Ba₂ZrSnO₆ in R3̄ by LDA => average volume per atom 14 Å³ per atom
CAl4Cl6O in R3m by LDA (remark: doubtful) => hole conductivity effective mass (directional harmonic mean) 1.510 m₀
HfNb3Si2C6 in P3m1 by PBEsol (remark: without LO-TO splitting) => ω_max(Γ) 717 cm⁻¹
RbCeTeSe in R3m by HSE06 => calculated band gap 2.4 eV